When LaYCo2Ge2Si4 (Amm2) is calculated with SevenNet-l3i5 (machine-learned potential), the lowest Γ-point phonon frequency excluding acoustic modes (imaginary reported as negative) is 71.95 cm-1.
We ran MACE-MPA-0 (machine-learned potential) on TiAlO3 (R-3) (+1% biaxial strain in (0001), no Poisson relaxation) and found that its lowest Γ-point phonon frequency excluding acoustic modes (imaginary reported as negative) is 161.7 cm-1.
We ran SevenNet-0 (machine-learned potential) on TaMoPt6 (P-6m2) and found that its lowest Γ-point phonon frequency excluding acoustic modes (imaginary reported as negative) is 44.62 cm-1.
When CsInS2 (I-4m2) is calculated with MACE-MPA-0 (machine-learned potential), the lowest Γ-point phonon frequency excluding acoustic modes (imaginary reported as negative) is 50.11 cm-1.
We ran PET-OMAD-S (machine-learned potential) on IrSnTe4 (C2/m) (uniaxial strain ε = +1.5% along [001]) and found that its lowest Γ-point phonon frequency excluding acoustic modes (imaginary reported as negative) is 51.42 cm-1.
When Zr2Tl (I4/mmm) is calculated with DFT (PBEsol), the lowest Γ-point phonon frequency excluding acoustic modes (imaginary reported as negative) is 127.0 cm-1.
We ran HSE03 on MnPdCuGe2 (I-4m2) and found that its lowest Γ-point phonon frequency excluding acoustic modes (imaginary reported as negative) is 29.55 cm-1.
We ran PET-OMat-S+D3(BJ) (machine-learned potential) on Sb3ScSe2S2Te2 (Cm) and found that its lowest Γ-point phonon frequency excluding acoustic modes (imaginary reported as negative) is 41.61 cm-1.
When V2CPb (P63/mmc) is calculated with PET-OMat-S (machine-learned potential), the lowest Γ-point phonon frequency excluding acoustic modes (imaginary reported as negative) is 48.14 cm-1.
We ran DFT (r2SCAN) on magnesia (P4_2/mnm) (remark: doubtful: differences from other cells or methods may come from unequal k-meshes, smearings or other settings) and found that its lowest Γ-point phonon frequency excluding acoustic modes (imaginary reported as negative) is 127.7 cm-1.
When Sc4Zn3Al (R-3m) is calculated with PET-MAD-S 1.6 (machine-learned potential), the lowest Γ-point phonon frequency excluding acoustic modes (imaginary reported as negative) is 95.59 cm-1.
We ran DFT (r2SCAN) on Rh2Co3Ni (C2/m) (uniaxial strain ε = +1% along [001]) and found that its lowest Γ-point phonon frequency excluding acoustic modes (imaginary reported as negative) is 117.6 cm-1.
We ran MACE-MPA-0 (machine-learned potential) on Zn2HgO3 (C2/m) and found that its lowest Γ-point phonon frequency excluding acoustic modes (imaginary reported as negative) is -188.4 cm-1.
When PN2Cl5 (P1) is calculated with rev-vdW-DF2, the lowest Γ-point phonon frequency excluding acoustic modes (imaginary reported as negative) is -44.22 cm-1.
We ran DFT (PBEsol) on HgInPSe (R3m) and found that its lowest Γ-point phonon frequency excluding acoustic modes (imaginary reported as negative) is 30.56 cm-1.
We ran DFT (PBEsol) on Mn3PtN antiperovskite (remark: not the ground state) and found that its lowest Γ-point phonon frequency excluding acoustic modes (imaginary reported as negative) is 144.9 cm-1.
We ran SevenNet-l3i5 (machine-learned potential) on CdZn4Se4Te (R3m) (+0.8% biaxial strain in the (11-20) plane) and found that its lowest Γ-point phonon frequency excluding acoustic modes (imaginary reported as negative) is 24.64 cm-1.
We ran DFT (r2SCAN) on Mg4TaNbN6 (C2) and found that its lowest Γ-point phonon frequency excluding acoustic modes (imaginary reported as negative) is 129.5 cm-1, its mean clamped-ion dielectric constant is 5.815 and its mean long-wavelength refractive index is 2.411.
We ran DFT (r2SCAN) on CsCu2F3 (Immm) and found that its lowest Γ-point phonon frequency excluding acoustic modes (imaginary reported as negative) is -36.84 cm-1.
When ordered Sn0.125Ge0.625Si0.25 (Cmm2) is calculated with GFN1-xTB (tight binding), the lowest Γ-point phonon frequency excluding acoustic modes (imaginary reported as negative) is 48.28 cm-1.
We ran DFT (r2SCAN) on CaAuSb (P63mc) and found that its lowest Γ-point phonon frequency excluding acoustic modes (imaginary reported as negative) is 46.13 cm-1.
When Na6CuS4 (P63mc) is calculated with PET-OMat-S (machine-learned potential), the lowest Γ-point phonon frequency excluding acoustic modes (imaginary reported as negative) is 61.02 cm-1.
When MgCuF4 (P2_1/c) is calculated with DFT (PBEsol), the lowest Γ-point phonon frequency excluding acoustic modes (imaginary reported as negative) is 76.43 cm-1.
When Mo2S2SeTe (Cm) (+2% biaxial strain in the (100) plane) is calculated with r²SCAN+D3(BJ), the lowest Γ-point phonon frequency excluding acoustic modes (imaginary reported as negative) is 105.8 cm-1.